r²SCAN gives tetragonal Fr2HgF5 (P4/mmm) a magnitude of the spin contribution to the mercury magnetic moment in the presence of SOC of 0.34 μB.

r²SCAN predicts that tetragonal Ca2Pt4AgSn3 (P-4m2) has a bare plasma frequency ω_pl of 4.25 eV, a √⟨v_F²⟩ of 5.21 ×10⁵ m/s, a ρλ of 15.3 ×10⁻¹⁶ Ω m², a plasma frequency along the direction where it is lowest of 3.64 eV, a largest principal value of ω_p of 4.52 eV and a ρ × λ (best axis) of 12.8 ×10⁻¹⁶ Ω m².